First-principles data

With r²SCAN, we obtain for orthorhombic CsNiFeF6 (space group Imma, #74) a magnetic moment per formula unit of 0.00 μB.